Formula	Space group	Method	Result
Cs2NaLuH6	Fm-3m, #225	DFT-PBE	unit cell volume 781.2 Å³; number of atoms in the cell 40
ZrIrSn	P-62m, #189	PET-MAD-S 1.6 (machine-learned potential)	unit cell volume 173.0 Å³; number of atoms in the cell 9
Ta2C	Fd-3m	DFT-PBEsol	unit cell volume 655.1 Å³; number of formula units Z 16; volume per atom 13.65 Å³
EuB8O7N4	P1, #1	DFT-r2SCAN	unit cell volume 210.2 Å³; number of formula units Z 1
TiFeRuGa	I-4m2, #119	DFT-r2SCAN	unit cell volume (8 atoms) 107.1 Å³; volume per atom 13.39 Å³
fluorite-type BaCl2	-	revPBE+D3	unit cell volume (Z = 4) 408.7 Å³
Mg4RhCu3	P4/mmm, #123	PET-MAD-S 1.6 (machine-learned potential)	unit cell volume (8 atoms) 119.0 Å³; volume per atom 14.88 Å³
WO2Cl	P4/mmm, #123	DFT (LDA)	unit cell volume (Z = 1) 67.79 Å³